Simulation summary

cadmium selenite (CdSeO3) in Pnma, 600 K / r²SCAN / lattice contribution to the thermal conductivity 2.0 W/m-K / kL (no isotope scattering) 2.1 W/m-K / lattice thermal conductivity at a grain size of 100 nm 1.8 W/m-K / lattice thermal diffusivity (D_lat) 0.72 mm²/s / constant-volume heat capacity 2.83 MJ/(m³ K) / heat-capacity-weighted mean anharmonic linewidth relative to frequency (%) 7.3
ThAc3Cs3Se8 in R-3m, 600 K / r2SCAN+rVV10 / a-axis lattice thermal conductivity 0.75 W/m-K / phonon thermal conductivity along b 0.75 W/m-K / lattice thermal conductivity κl in the c direction 0.45 W/m-K